At the r2SCAN+rVV10 level, AgRu2P3 in Pm, No. 6 shows a volume of the conventional unit cell (72 atoms) of 1057 Å³.
According to PBEsol, AuCaSrP in F-43m, No. 216 has a cell volume of 380.1 Å³ and a number of formula units Z of 4.
According to r2SCAN+D4, Ga2TeS in P63mc has a volume of the conventional unit cell (8 atoms) of 207.9 Å³.
According to r2SCAN, AuPd3Ba3 in C2/m, No. 12 has a volume of the unit cell (28 atoms) of 825.4 Å³.